First-principles data

* orthorhombic magnesium scandium oxide Mg5Sc2O8 [Immm, orthorhombic]: r2SCAN meta-GGA volume of the conventional unit cell 313.2 Å³, number of formula units Z 2, volume per atom 10.44 Å³
* monoclinic calcium bismuth oxide CaBi2O4 [C2/m, monoclinic]: DFT (PBEsol) volume of the conventional unit cell 239.6 Å³, number of atoms in the cell 14, volume per atom 17.11 Å³
* orthorhombic cesium magnesium tin selenide Cs2MgSn3Se8 [P2_12_12_1, orthorhombic]: r2SCAN+D4 volume of the conventional unit cell (Z = 4) 1905 Å³
* rhombohedral cobalt niobium oxide Co3NbO6 [R3, rhombohedral]: r2SCAN+rVV10 volume of the conventional unit cell (hexagonal axes, Z = 3) 297.6 Å³
* monoclinic GeSiO4 [C2, monoclinic]: DFT (PBEsol) volume of the conventional unit cell 374.5 Å³, number of formula units Z 4
* tetragonal Cd2TeSe [I-42d, tetragonal]: r2SCAN+rVV10 volume of the conventional unit cell 501.6 Å³, number of formula units Z 4
* triclinic Pd4AuIn intermetallic [P-1, triclinic]: DFT (PBEsol) volume of the conventional unit cell 93.91 Å³, number of atoms in the cell 6
* tetragonal Ni3Cu3Al2 intermetallic [P-4m2, tetragonal]: EAM (force field) volume of the conventional unit cell 101.4 Å³, number of atoms in the cell 8, volume per atom 12.68 Å³